Simulation summary

r2SCAN predicts that the (10-10) facet of GdRh3B2 in P6/mmm (outermost layer B, subsurface 2 Rh) has a work function of 5.21 eV.
r2SCAN predicts that the (10-12) surface of ScAuGe in P63mc (ending in Au over Ge and 2 Sc) has a work function of 4.05 eV.
r2SCAN gives the (110) facet of C15 YRh2 (outermost layer a half-occupied layer of Rh, subsurface YRh) a work function of 3.93 eV.
r2SCAN+D3(BJ) predicts that the (101) surface of AgCu in P4/nmm (8.3 Å film) has a work function of 4.29 eV.
r2SCAN predicts that the (100) facet of L12 YPt3 in Pm-3m (outermost layer a half-occupied layer of Pt, subsurface YPt) has a work function of 4.72 eV.
LDA predicts that the (100) facet of AgCuSb in I4/mmm (8.3 Å film) has a work function of 4.51 eV.
r2SCAN predicts that the (210) facet of Y4ON3 in Pm-3m (outermost layer Y2ON, subsurface Y2N2) has a work function of 2.33 eV.
r2SCAN predicts that the (0001) surface of Zr5Sn3S in P63/mcm (ending in ZrS (out of Zr2S) over Zr3Sn3) has a work function of 3.63 eV.
PBEsol gives the (113) facet of TiNbRu2 in P4/mmm a work function of 3.80 eV.
r2SCAN gives the (110) facet of Ti2NbSi in P4_2/n a work function of 3.60 eV.
r2SCAN gives the (111) surface of Ru2CrGe in Fm-3m (ending in half a plane of Ru over Cr) a work function of 4.30 eV.
r2SCAN predicts that the (110) facet of ScPd in Pm-3m (outermost layer ScPd, subsurface ScPd) has a work function of 3.61 eV.
r2SCAN predicts that the (100) facet of CoIr4 in I4/m (outermost layer a half-occupied layer of Co, subsurface Ir) has a work function of 5.00 eV.
HSE12s gives a (010)-oriented film of Sc2ZrNiAu2Al3 (about 12 Å thick ({10-10} on the underlying hexagonal axes)) a work function of 3.90 eV.
PBEsol predicts that the (11-20) facet of Rh4Co in R-3m (6.6 Å film) has a work function of 4.57 eV.
r2SCAN predicts that the (10-1) facet of Sc5TiN6 in C2/m (outermost layer Sc5TiN6, subsurface Sc5TiN6) has a work function of 2.55 eV.
r2SCAN predicts that the (110) facet of La5Ir2 in C2/c (outermost layer a half-occupied layer of La, subsurface a half-occupied layer of La and Ir) has a work function of 2.62 eV.
HISS predicts that the (10-10) surface of Ca2Cu3Ga in P63/mmc (13.8 Å film) has a work function of 2.37 eV.
LDA predicts that a (100)-oriented film of YMnPdSi2 (about 8 Å thick, with Fe for the outermost Mn) (remark: doubtful: the run may have ended in a false, metastable or unconverged electronic or spin state) has a work function of 4.12 eV.
HSE06 predicts that the (11-20) facet of CoNiCu2 in R-3m (7.4 Å film) (remark: doubtful: the cells may be in different spin or electronic states, so their differences needn't come from the stated change) has a work function of 4.24 eV.
r2SCAN gives the (110) facet of Hf4Os5Al in P4/mmm a work function of 4.69 eV.
r2SCAN predicts that the (0001) facet of Rh2Pt in P-3m1 (13.2 Å film) has a work function of 5.21 eV.
r2SCAN+rVV10 gives the (100) surface of AgIn3As2Te2 in P-4m2 (ending in AgInAsTe over In2AsTe) a work function of 4.87 eV.
r2SCAN gives the (0001) surface of Y2NiAs2 in P63/mmc (ending in half a plane of Y over As) a work function of 1.94 eV.